1. MnZrV2O6 (space group P1): r²SCAN+U manganese electric field gradient (Vzz) 3.76 ×10²¹ V/m², ηQ(Mn) 0.10, abs(CQ) for Mn 30.0 MHz, highest NQR transition frequency for Mn 8.99 MHz, zirconium electric field gradient (Vzz) 9.41 ×10²¹ V/m², ηQ(Zr) 0.11
2. BeO₂H₂(001) with a TaNi₂(112) overlayer: r²SCAN+rVV10 with HSE06 band edges (remark: this method failed a lab check: a barrier's change between two metals on one substrate) Ec − EF at the interface 2.45 eV, EF − Ev at the interface 5.15 eV
3. (100)-oriented Sc₃Cu₄Ge₄ surface (space group Immm), top layer Sc₃Cu₄Ge₄, then Sc₃Cu₄Ge₄: r2SCAN mean in-plane tensile surface stress 1.4 N/m
4. Mg2Ru2As (space group P4/mbm): r2SCAN average imaginary part of the interband relative permittivity (800–2500 nm) 16
5. La₄Sc (space group I4/mmm): r2SCAN C_abs/V of a small sphere in water (400–700 nm) 15 μm²/μm³, C_abs/V of a small sphere in water (700–1350 nm) 3.5 μm²/μm³
6. C₁₀H₁₆O₄S₂ (space group P-1): r²SCAN+rVV10 shifted to the HSE06 gap refractive index at 589 nm for light polarized at 36° to a 1.65, refractive index (589 nm, 18° from c) 1.73, 589 nm refractive index along an indicatrix axis inclined at 46° to b 1.76
7. La2RhAl (space group Amm2): r2SCAN ε2 at 3 eV excluding the intraband (Drude) term 10, ε2 at 5 eV excluding the intraband (Drude) term 6.7
8. Mn2GeS4 (space group Pnma), at 600 K: r2SCAN κph 1.3 W/mK, kL (no isotope scattering) 1.3 W/mK, lattice thermal conductivity of a polycrystal with 100 nm grains 1.1 W/mK, lattice thermal diffusivity 0.65 mm²/s, constant-volume heat capacity 1.99 MJ/(m³ K), heat-capacity-weighted anharmonic phonon linewidth as a percentage of frequency 7.0
9. AlSb (space group F-43m), +1.5% biaxial strain in the (110) plane: DD-PBE0 theoretical Eg 1.52 eV; vs observed: unstrained AlSb (F-43m): band gap 1.63 eV (300 K, bulk)
10. Mn₆O₁₁F (space group Cm): r²SCAN+U NN Mn–O separation 1.81 angstrom, NN Mn–F separation 1.94 angstrom
11. cadmium cyanamide (space group R-3m), Ge_Cd, 1 in every 16 substituted: PBEsol ΔE_sub 0.86 eV
12. W₂Rh₃Pt₃ (space group Pm): r2SCAN Fermi-level density of states g(EF) in the presence of SOC 0.94 per eV per atom, atomisation energy per atom including spin-orbit effects 6.05 eV atom⁻¹